| Crystal | Symmetry | Case | Theory | Remark | Theoretical minimum vertical band gap [eV] |
|---|---|---|---|---|---|
| rhombohedral Au₃RbSi | R3m, #160 | - | optB88-vdW | doubtful: the gap is so narrow that the bands may be crossed or inverted | 0.211 |
| rhombohedral BiTlAg₂Cl₆ | R3, #146 | +1% equibiaxial strain in (0001) | HSE06 | - | 4.075 |
| monoclinic BiAlO₃ | C2/m, #12 | -1% equibiaxial strain in (001) | DD-r²SCANH | - | 4.880 |
| hexagonal NaCs₂P | P6₃/mmc, #194 | in the Rb₂NaP lattice | HSE06 | - | 1.425 |
| triclinic Rh₃CoSb₄P₄ | P1, #1 | - | HSE06 | - | 0.717 |
| orthorhombic SnGe₂O₆ | Ima2, #46 | - | MS0 | - | 2.838 |
| trigonal germanium carbide (GeC) | P3m1, #156 | - | PBEsol | - | 3.090 |
| tetragonal PbCs₂Cl₂At₂ | I4/mmm, #139 | -1% strain applied along the [110] axis | HSE06 | - | 3.075 |